First-principles data

At the r²SCAN+U level, BCrO4Sn (Pnma, no. 62) (at 300 K) shows a lattice thermal conductivity within one 100 nm grain (a) of 3.8 W/(m K), a lattice thermal conductivity within one 100 nm grain (b) of 6.0 W/(m K) and a lattice thermal conductivity within one 100 nm grain (c) of 4.1 W/(m K).
According to r²SCAN+U, Ba2Co(AsO4)2 (P-1) (at 300 K) has a lattice thermal conductivity within one 100 nm grain (a) of 1.9 W/(m K), a lattice thermal conductivity within one 100 nm grain (b) of 1.4 W/(m K) and a lattice thermal conductivity within one 100 nm grain (c) of 1.2 W/(m K).